First-principles data

## Zr₃ZnAl intermetallic in Cmcm
r2SCAN results
electrons per atom (filled shells, Zr 4d): 3.2
band centre from the Fermi level (filled shells, Zr 4d): -1.65 eV
electrons per atom (filled shells, Zn 3d): 9.9
band centre from the Fermi level (filled shells, Zn 3d): -7.34 eV
electrons per atom (filled shells, Al 3p): 2.6
band centre from the Fermi level (filled shells, Al 3p): -2.36 eV

## potassium iron technetium oxide KFeTc₂O₈ in C2/m
r2SCAN+U results
electrons per atom (filled shells, O 2p): 4.8
band centre from the Fermi level (filled shells, O 2p): -5.35 eV

## KPuF6 in P-31c
r2SCAN+U results
electrons per atom (filled shells, K 3p): 6.0
band centre from the valence band top (filled shells, K 3p): -9.59 eV
electrons per atom (filled shells, Pu 6d): 1.2
band centre from the valence band top (filled shells, Pu 6d): -2.88 eV
electrons per atom (filled shells, Pu 5f): 4.4
band centre from the valence band top (filled shells, Pu 5f): -1.47 eV

## rubidium silver gallium bromide RbAgGa₂Br₈ in P3̄
r2SCAN+rVV10 results
electrons per atom (filled shells, Rb 4p): 6.0
band centre from the valence band top (filled shells, Rb 4p): -9.90 eV
electrons per atom (filled shells, Ag 4d): 9.9
band centre from the valence band top (filled shells, Ag 4d): -1.90 eV
electrons per atom (filled shells, Ga 4s): 1.0
band centre from the valence band top (filled shells, Ga 4s): -7.62 eV

## C₅H₂BrI₂N in Pnma
r2SCAN+rVV10 results
electrons per atom (filled shells, I 5p): 4.8
band centre from the valence band top (filled shells, I 5p): -1.55 eV
electrons per atom (filled shells, Br 4p): 5.0
band centre from the valence band top (filled shells, Br 4p): -2.55 eV

## CuAu-type In₀.₅Ga₀.₅As
r2SCAN+rVV10 results
electrons per atom (filled shells, In 5s): 1.0
band centre from the valence band top (filled shells, In 5s): -5.98 eV
electrons per atom (filled shells, In 5p): 1.7
electrons per atom (filled shells, Ga 4s): 1.1
band centre from the valence band top (filled shells, Ga 4s): -7.03 eV
electrons per atom (filled shells, Ga 4p): 1.8

## SrAcPt₂ intermetallic in Amm2
r2SCAN results
electrons per atom (filled shells, Ac 6d): 2.2
band centre from the Fermi level (filled shells, Ac 6d): -2.93 eV
electrons per atom (filled shells, Ac 5f): 0.4
band centre from the Fermi level (filled shells, Ac 5f): -2.65 eV
electrons per atom (filled shells, Pt 5d): 9.2
band centre from the Fermi level (filled shells, Pt 5d): -3.00 eV

## TeS₇Br₂ in Pnma
r2SCAN+rVV10 results
electrons per atom (filled shells, Te 5s): 1.9
band centre from the valence band top (filled shells, Te 5s): -11.00 eV
electrons per atom (filled shells, Te 5p): 3.2
electrons per atom (filled shells, S 3p): 4.1
electrons per atom (filled shells, Br 4p): 5.4
band centre from the valence band top (filled shells, Br 4p): -1.64 eV

## Al(SO₄)(OH) in C2/c
r2SCAN results
electrons per atom (filled shells, Al 3p): 0.8
band centre from the valence band top (filled shells, Al 3p): -6.05 eV
electrons per atom (filled shells, H 1s): 0.3
band centre from the valence band top (filled shells, H 1s): -5.49 eV
electrons per atom (filled shells, S 3p): 1.2
band centre from the valence band top (filled shells, S 3p): -6.86 eV

## LaFe₂Al intermetallic in Pmma
r2SCAN results
electrons per atom (filled shells, La 5d): 2.4
band centre from the Fermi level (filled shells, La 5d): -2.09 eV
electrons per atom (filled shells, La 4f): 0.2
band centre from the Fermi level (filled shells, La 4f): -1.36 eV
electrons per atom (filled shells, Fe 3d): 6.7
band centre from the Fermi level (filled shells, Fe 3d): -2.38 eV

## Pt₂SnBi₂ intermetallic in P2₁/m
r2SCAN+rVV10 results
electrons per atom (filled shells, Pt 5d): 9.0
band centre from the Fermi level (filled shells, Pt 5d): -3.60 eV
electrons per atom (filled shells, Sn 5s): 1.6
band centre from the Fermi level (filled shells, Sn 5s): -7.44 eV
electrons per atom (filled shells, Sn 5p): 2.4
band centre from the Fermi level (filled shells, Sn 5p): -3.68 eV

## Ti₆Si₂P in P6̄2m
r2SCAN results
electrons per atom (filled shells, Ti 3d): 3.0
band centre from the Fermi level (filled shells, Ti 3d): -1.65 eV
electrons per atom (filled shells, Si 3p): 3.2
band centre from the Fermi level (filled shells, Si 3p): -2.99 eV
electrons per atom (filled shells, P 3p): 3.8
band centre from the Fermi level (filled shells, P 3p): -4.55 eV

## Y4Ta2Sn3C3 in C2/c
r2SCAN results
electrons per atom (filled shells, Y 4d): 2.1
electrons per atom (filled shells, Ta 5d): 3.7
electrons per atom (filled shells, Sn 5s): 1.4
band centre from the Fermi level (filled shells, Sn 5s): -7.55 eV
electrons per atom (filled shells, Sn 5p): 2.8
band centre from the Fermi level (filled shells, Sn 5p): -2.76 eV

## lanthanum sulphate in C2/c
r2SCAN results
electrons per atom (filled shells, La 5d): 1.0
band centre from the valence band top (filled shells, La 5d): -4.02 eV
electrons per atom (filled shells, La 4f): 0.2
band centre from the valence band top (filled shells, La 4f): -2.41 eV
electrons per atom (filled shells, S 3p): 1.2
band centre from the valence band top (filled shells, S 3p): -6.02 eV

## MoH₅C₉O₃F₃ in P1
r2SCAN+rVV10 results
electrons per atom (filled shells, Mo 4d): 5.0
band centre from the valence band top (filled shells, Mo 4d): -2.16 eV
electrons per atom (filled shells, H 1s): 0.7
band centre from the valence band top (filled shells, H 1s): -6.29 eV
electrons per atom (filled shells, C 2p): 2.5
band centre from the valence band top (filled shells, C 2p): -5.12 eV

## La₅Rh₂Sn intermetallic in I4/mcm
r2SCAN results
electrons per atom (filled shells, Sn 5s): 1.4
band centre from the Fermi level (filled shells, Sn 5s): -7.14 eV
electrons per atom (filled shells, Sn 5p): 3.0
band centre from the Fermi level (filled shells, Sn 5p): -1.74 eV

## cesium thallium silver fluoride CsTlAg₂F₆ in R3
r2SCAN results
electrons per atom (filled shells, Ag 4d): 9.9
band centre from the valence band top (filled shells, Ag 4d): -0.95 eV
electrons per atom (filled shells, F 2p): 5.7
band centre from the valence band top (filled shells, F 2p): -3.62 eV

## calcium zinc bismuth antimonide CaZn₂BiSb in P3m1
r2SCAN+rVV10 results
electrons per atom (filled shells, Zn 3d): 10
band centre from the Fermi level (filled shells, Zn 3d): -7.87 eV
electrons per atom (filled shells, Bi 6s): 1.8
band centre from the Fermi level (filled shells, Bi 6s): -11.45 eV
electrons per atom (filled shells, Bi 6p): 4.7
band centre from the Fermi level (filled shells, Bi 6p): -2.75 eV

## strontium gallium silicide Sr₃Ga₃Si₂ in Cmcm
r2SCAN results
electrons per atom (filled shells, Ga 4s): 1.2
band centre from the Fermi level (filled shells, Ga 4s): -6.86 eV
electrons per atom (filled shells, Ga 4p): 2.6
band centre from the Fermi level (filled shells, Ga 4p): -2.73 eV
electrons per atom (filled shells, Si 3p): 3.4
band centre from the Fermi level (filled shells, Si 3p): -2.81 eV

## La₆NiRhIn₂ intermetallic in P1̄
r2SCAN results
electrons per atom (filled shells, La 5d): 2.1
band centre from the Fermi level (filled shells, La 5d): -1.71 eV
electrons per atom (filled shells, La 4f): 0.2
band centre from the Fermi level (filled shells, La 4f): -1.62 eV
electrons per atom (filled shells, Ni 3d): 8.8
band centre from the Fermi level (filled shells, Ni 3d): -2.74 eV

## radium zinc americium oxide RaZnAm₂O₅ in I4/mcm
r2SCAN results
electrons per atom (filled shells, O 2p): 5.0
band centre from the valence band top (filled shells, O 2p): -3.56 eV

## Ni6SiB2 in Immm
r2SCAN results
electrons per atom (filled shells, Ni 3d): 8.8
band centre from the Fermi level (filled shells, Ni 3d): -2.41 eV
electrons per atom (filled shells, Si 3p): 3.1
band centre from the Fermi level (filled shells, Si 3p): -5.28 eV
electrons per atom (filled shells, B 2p): 2.8
band centre from the Fermi level (filled shells, B 2p): -5.51 eV

## CaLaRhAu intermetallic in Amm2
r2SCAN results
electrons per atom (filled shells, Au 5d): 9.7
band centre from the Fermi level (filled shells, Au 5d): -5.04 eV

## Mg₃HfRh₄ intermetallic in P4/mmm
r2SCAN results
electrons per atom (filled shells, Hf 5d): 2.9
band centre from the Fermi level (filled shells, Hf 5d): -2.84 eV
electrons per atom (filled shells, Rh 4d): 8.7
band centre from the Fermi level (filled shells, Rh 4d): -2.19 eV